## Na2TlMnF8 in C2/m
HSE06 results
calculated band gap: 3.70 eV

## TiV2B in Cmcm
r2SCAN results
electrons per atom (filled shells, Ti 3d): 2.9
band centre from the Fermi level (filled shells, Ti 3d): -1.30 eV
electrons per atom (filled shells, V 3d): 3.9
band centre from the Fermi level (filled shells, V 3d): -1.43 eV
electrons per atom (filled shells, B 2p): 2.8
band centre from the Fermi level (filled shells, B 2p): -2.63 eV